Calculated properties

crystal  space group  theory  result
Rh3PtGa2  Pmc21  r2SCAN  colour CIELAB (L*) 84; colour CIELAB (a*) -1; colour CIELAB (b*) 5; colour CIELAB (C*) 5
simple cubic As  -  r2SCAN  mean Bader basin volume (As) 19.8 Å³